Computed values

MgHfSe3 in Cmc21
functional: r2SCAN+rVV10
theoretical direct band gap deformation potential ∂Eg,dir/∂ln V: 2.74 eV
bulk modulus: 29.8 GPa